Simulation summary

We ran r²SCAN with spin-orbit coupling on LiZrIrSn (F4̄3m) and found that its r²SCAN band gap including spin–orbit coupling is 1.75 eV.